compound	space group	method	remark	result
YAl2Si2	#164	GGA-PBEsol	-	volume of the conventional unit cell (5 atoms) 98.09 Å³
C12H12Br4CuN2	#2	HSE06+D3(BJ)	-	volume of the conventional unit cell (Z = 1) 373.9 Å³
HfCoSi	#166	GGA-PBEsol	-	volume of the conventional unit cell (hexagonal axes, 18 atoms) 285.1 Å³
HgAl4As4S	#160	GGA-PBEsol	-	volume of the conventional unit cell (hexagonal axes, Z = 3) 696.6 Å³; volume per atom 23.22 Å³
CdP4	P21/c	rVV10	-	volume of the conventional unit cell 213.7 Å³; number of formula units Z 2
AlSbO4	#82	r²SCAN	-	volume of the conventional unit cell 228.7 Å³; number of atoms in the cell 12
Hf3SnO8	Pmmm	GGA-PBEsol	-	volume of the conventional unit cell (Z = 1) 128.0 Å³
CrB-type VB	Cmcm	GGA-PBE	-	volume of the conventional unit cell (8 atoms) 72.55 Å³
Cs2Lu2Bi2S	#139	PET-OMat-S (machine-learned potential)	-	volume of the conventional unit cell (14 atoms) 540.1 Å³; volume per atom 38.58 Å³
Mg4ZnCdO6	#12	GGA-PBEsol	-	volume of the conventional unit cell (24 atoms) 242.4 Å³
Li3AgB4C4	#10	PET-MAD-S 1.6 (machine-learned potential)	-	volume of the conventional unit cell 100.2 Å³; number of formula units Z 1
ZrTi3NbN5	#107	GGA-PBE	-	volume of the conventional unit cell (Z = 2) 208.3 Å³
Zr12ON3	#149	MACE-MPA-0 (machine-learned potential)	-	volume of the conventional unit cell (16 atoms) 291.5 Å³; volume per atom 18.22 Å³
Cu6AuSi2	#12	r²SCAN	-	volume of the conventional unit cell (Z = 2) 233.8 Å³; volume per atom 12.99 Å³
B2 PtAl	-	GGA-PBE	-	volume of the conventional unit cell (2 atoms) 29.49 Å³
Ca2Cu2BiAs	#187	HISS	-	volume of the conventional unit cell 136.0 Å³; number of atoms in the cell 6; volume per atom 22.67 Å³
In2Se5	#12	r2SCAN+rVV10	-	volume of the conventional unit cell (Z = 2) 382.6 Å³
BeZnGe2Bi4	#82	HSE	-	volume of the conventional unit cell 475.6 Å³; number of atoms in the cell 16
akimotoite (MgSiO3)	R-3	r²SCAN	-	volume of the conventional unit cell (hexagonal axes, Z = 6) 262.8 Å³
Zr2MoC3	#71	r²SCAN	-	volume of the conventional unit cell (12 atoms) 144.0 Å³; volume per atom 12.00 Å³
In6AlN7	#119	r²SCAN	-	volume of the conventional unit cell 413.1 Å³; number of formula units Z 2
Ni2B3	#194	HSE	-	volume of the conventional unit cell (Z = 2) 81.90 Å³; volume per atom 8.190 Å³
D022 TiAl3	-	EAM (force field)	doubtful: it relaxed to a cell whose proportions differ from the given one's by over 8%	volume of the conventional unit cell 136.6 Å³; number of atoms in the cell 8
H14B12O12	#14	r2SCAN+rVV10	-	volume of the conventional unit cell (Z = 2) 548.0 Å³